First-principles data

Within DFT-PBEsol, TiWO5 (space group No. 107) is found to have a unit-cell volume (Z = 2) of 243.4 Å³ and a volume per atom of 17.39 Å³. Within DFT-r2SCAN, TiMoB2 (space group No. 38) is found to have a unit-cell volume of 82.00 Å³, a number of formula units Z of 2 and a volume per atom of 10.25 Å³. Within DFT-PBEsol, BaAuZn2Pb (space group No. 107) is found to have a unit-cell volume (10 atoms) of 242.6 Å³. BiSeO (space group No. 139) was studied in mBEEF, where its unit-cell volume (Z = 4) equals 249.2 Å³. cubic perovskite potassium niobate was studied in r²SCAN+rVV10, where its unit-cell volume (Z = 1) equals 63.40 Å³. Within DFT-PBE, Ga4PSb3 (space group No. 38) is found to have a unit-cell volume of 442.0 Å³ and a number of formula units Z of 2. Within DFT-PBEsol, SrHg2 (space group P6/mmm) is found to have a unit-cell volume of 83.49 Å³ and a number of formula units Z of 1. Within r²SCAN+rVV10, GeTeSe (space group No. 25) is found to have a unit-cell volume of 85.74 Å³, a number of formula units Z of 1 and a volume per atom of 28.58 Å³. Within PBE+D3(BJ), 2H-WSSe is found to have a unit-cell volume (6 atoms) of 111.4 Å³. B3AlP2As2 (space group Cm) was studied in PET-OMat-S (machine-learned potential), where its unit-cell volume (Z = 2) equals 239.1 Å³. Ti2CuAl3 (space group Cm) was studied in SevenNet-0 (machine-learned potential), where its unit-cell volume equals 183.4 Å³ and its number of formula units Z equals 2. CaIn2TiO6 (space group No. 146) was studied in MACE-MPA-0 (machine-learned potential), where its unit-cell volume (hexagonal axes) equals 386.9 Å³, its number of atoms in the cell equals 30 and its volume per atom equals 12.90 Å³.